tetragonal Ba3VO5 in P4/mmm, tetragonal was studied in r2SCAN meta-GGA, where its unit-cell volume equals 148.6 Å³ and its number of formula units Z equals 1. Within vdW-DF-cx, rhombohedral Ta5W2 in R-3m, rhombohedral is found to have a unit cell volume (hexagonal axes) of 360.4 Å³ and a number of atoms in the cell of 21. CaCd2As2 in P-3m1 was studied in r2SCAN meta-GGA, where its conventional cell volume equals 121.1 Å³ and its number of atoms in the cell equals 5. Within r2SCAN+rVV10, rhombohedral LaB in R-3m, rhombohedral is found to have a volume of the unit cell (hexagonal axes) of 239.0 Å³ and a number of formula units Z of 6. Within HSE06 hybrid DFT, hexagonal CrNi5 in P-62m, hexagonal (remark: doubtful) is found to have a volume of the unit cell (6 atoms) of 70.45 Å³. cubic CaPbSn2O6 in Fm-3m, cubic was studied in r2SCAN meta-GGA, where its unit cell volume (Z = 4) equals 532.8 Å³. Within r2SCAN meta-GGA, double perovskite Ba2YOsO6 is found to have a cell volume of 586.8 Å³ and a number of formula units Z of 4. Within HSE06 hybrid DFT, MgHgGePbP4 in I-4 is found to have a volume of the conventional unit cell of 387.8 Å³, a number of formula units Z of 2 and a volume per atom of 24.24 Å³. Within PBE+D3(BJ), orthorhombic Sn2ZnO3 in Cmm2, orthorhombic is found to have a cell volume V (24 atoms) of 409.4 Å³. Within r2SCAN meta-GGA, rhombohedral HgCd3S3Te in R3m, rhombohedral is found to have a unit cell volume (hexagonal axes) of 665.8 Å³ and a number of formula units Z of 3. HfZrO4 in I-4m2, tetragonal was studied in DFT (PBEsol), where its cell volume V (12 atoms) equals 168.6 Å³. tetragonal Co5AlCu in I4mm, tetragonal was studied in EAM (force field) (remark: doubtful: it relaxed to a cell whose proportions differ from the given one's by over 8%), where its unit-cell volume equals 166.8 Å³ and its number of atoms in the cell equals 14. Within DFT (PBEsol), monoclinic Pt2Ni2Cu5Al in C2, monoclinic is found to have a unit cell volume (20 atoms) of 244.1 Å³. Within HSE06 hybrid DFT, rhombohedral SrTiO3 in R-3, rhombohedral is found to have a volume of the conventional unit cell (hexagonal axes, 30 atoms) of 396.4 Å³. rhombohedral In5NAs2Sb2 in R3m, rhombohedral was studied in HSE06 hybrid DFT, where its unit-cell volume (hexagonal axes) equals 846.9 Å³ and its number of formula units Z equals 3. cubic K2LiSb in F-43m, cubic was studied in MACE-MPA-0+D3(BJ) (machine-learned potential), where its volume of the conventional unit cell equals 441.8 Å³ and its number of atoms in the cell equals 16. Within DFT (PBE), W2Mo in Fmmm is found to have a cell volume V (12 atoms) of 192.6 Å³. Within SevenNet-l3i5 (machine-learned potential), monoclinic Ag2Zn2F7 in C2/m, monoclinic (remark: doubtful: it relaxed to a cell whose proportions differ from the given one's by over 8%) is found to have a volume of the conventional unit cell of 378.5 Å³, a number of atoms in the cell of 22 and a volume per atom of 17.21 Å³. Within TM, monoclinic ScPdAu4 in C2/m, monoclinic is found to have a conventional cell volume (12 atoms) of 203.2 Å³ and a volume per atom of 16.93 Å³. cubic AlGa3N4 in P-43m, cubic was studied in WC, where its unit-cell volume (8 atoms) equals 90.19 Å³. tetragonal CsCuBr2 in P4/nmm, tetragonal was studied in DFT (PBEsol), where its unit cell volume equals 242.6 Å³ and its number of formula units Z equals 2. Within r2SCAN meta-GGA, La3CoAl in C2/m is found to have a unit cell volume of 551.8 Å³ and a number of formula units Z of 4. Within SevenNet-0 (machine-learned potential), hexagonal Sc4C2SbTe in P-6m2, hexagonal is found to have a cell volume V (8 atoms) of 145.0 Å³. In5PAs3Sb in Imm2 was studied in BLYP, where its volume of the unit cell equals 645.2 Å³ and its number of formula units Z equals 2. Within PET-MAD-S 1.6+D3(BJ) (machine-learned potential), rhombohedral InAl3As4 in R3m, rhombohedral is found to have a conventional cell volume (hexagonal axes) of 572.8 Å³, a number of formula units Z of 3 and a volume per atom of 23.87 Å³. Within r2SCAN meta-GGA, monoclinic LiLa2RuO6 in P2_1/c, monoclinic is found to have a unit-cell volume (Z = 2) of 245.4 Å³. YHfTaO6 in P42nm was studied in r2SCAN+D3(BJ)-ATM, where its unit cell volume (18 atoms) equals 231.9 Å³. BeH2 in I-42d was studied in HSE06 hybrid DFT, where its volume of the conventional unit cell equals 97.08 Å³, its number of formula units Z equals 4 and its volume per atom equals 8.090 Å³. orthorhombic BiCd2O2(AsO4) in Cmc2_1, orthorhombic was studied in DFT (PBEsol), where its cell volume V equals 556.8 Å³ and its number of formula units Z equals 4. Within r2SCAN meta-GGA, orthorhombic CoNi2B in Pnma, orthorhombic is found to have a cell volume V (Z = 4) of 147.8 Å³. monoclinic AgSbTe in C2/c, monoclinic was studied in r2SCAN meta-GGA (remark: doubtful: two programs disagree under PBEsol), where its unit cell volume equals 708.6 Å³ and its number of atoms in the cell equals 24. orthorhombic TaCuTe5 in Cmcm, orthorhombic was studied in r2SCAN+rVV10, where its cell volume equals 773.4 Å³ and its number of atoms in the cell equals 28.